NaCl-type scandium monosulfide by PBE => unit cell volume 142.3 Å³, number of atoms in the cell 8
hexagonal AsSeCl (P6$_{3}$mc, #186) by PET-MAD-S 1.6+D3(BJ) (machine-learned potential) => unit cell volume 142.8 Å³, number of formula units Z 2